Simulation summary

1. Li4Ba3Bi4 (Immm): r2SCAN+rVV10 plasma frequency ωp along a 1.17 eV, ħω_p,b 1.92 eV, plasma frequency ωp along c 0.56 eV, max. eigenvalue of the ωp tensor 1.92 eV
2. SrBi2 (Cmcm): r2SCAN+rVV10 plasma frequency ωp along a 5.59 eV, ħω_p,b 1.50 eV, plasma frequency ωp along c 5.15 eV, max. eigenvalue of the ωp tensor 5.59 eV
3. Ga₅InN₄ (P3m1): DFT (r2SCAN) plasma frequency ωp along a 5.20 eV, ħω_p,b 5.20 eV, plasma frequency ωp along c 0.37 eV
4. CsLaNi₈P₈Sr₂ (P4/nmm): DFT (r2SCAN) plasma frequency ωp along a 5.05 eV, ħω_p,b 5.05 eV, plasma frequency ωp along c 0.27 eV, intermediate-to-minimum plasma frequency ratio 16.8